Calculated properties

According to HSE06 + spin-orbit coupling, trigonal YbZn2As2 (P-3m1) has a n_i(300 K) of 3.8e+14 cm^-3, a n_i(600 K) of 3e+17 cm^-3 and a n_i(900 K) of 4.6e+18 cm^-3.
According to r2SCAN+rVV10, rhombohedral AlCr3VTe8 (R3m) has a DOS(E_F) (with SOC) of 0.23 per eV per atom.
At the r2SCAN+rVV10 shifted to the HSE06 gap level, rhombohedral SiP2S6 (R3) shows a direct absorption onset at α = 1 μm⁻¹ of 2.82 eV, a calculated energy difference ΔE (absorption onset minus band gap) of 0.26 eV, a direct absorption onset at α = 10 μm⁻¹ of 3.21 eV, a coefficient of direct absorption for 589 nm light of 0.00 per μm and a limiting efficiency of a 0.5-micrometre-thick solar cell based on the direct absorption spectrum of 5.8 %.
According to HSE, KBa23Co7O36(NO4) (C2) (remark: the magnetic order is undecided) has a maximum atomic magnetic moment μ_max of 3.05 μ_B, a saturation magnetisation μ_0M_s of 0.05 T and a magnetic energy difference ΔE = E_other − E_FM (lowest-energy other order) of 0.0 meV per magnetic atom.
At the r²SCAN level, melt-quenched amorphous Fe–B (71 at.% Fe and 29 at.% B) (remark: a learned potential made the glass) shows a volumetric mass density of 7.18 g/cc.
According to r²SCAN, monoclinic Ba2BiTaO6 (under biaxial strain of -3% in the (010) plane) has a volume of 15.3 Å3/atom.
At the PBEsol+DMFT level, trigonal V4ZrS10 (P-3m1) (under biaxial strain of -2% in the (0001) plane) shows a calculated electronic band gap of 0.00 eV.
According to rVV10, triclinic C16H12N8Se2 (P-1) has a volume of 10.5 Å3/atom.
At the r²SCAN level, an isolated sheet of Bi2O2ClBr shows a VBM depth below vacuum of 7.62 eV.
According to r²SCAN, cubic CaSi23 (Pm-3n) has a 3p orbital population per Si atom (occupied states) of 2.8 and a mean energy of the filled silicon 3p states measured from the Fermi level of -4.44 eV.
At the r²SCAN level, orthorhombic V6Cr5Mn (Immm) shows a G of 63.3 GPa, a tensile modulus of 164 GPa, a Poisson ratio (ν) of 0.29, a crystal density of 6.76 g/cc, an inverse volume compressibility of 131 GPa and a universal anisotropy of 0.94.
According to r2SCAN+rVV10, tetragonal InGaP2(100) [zincblende (110)]/β-ZrMo2O8(001) has a W_sep of 0.618 J/m2, a shortest distance across the interface of 1.97 angstrom and a dipole-induced potential shift at the interface of 0.0797 eV.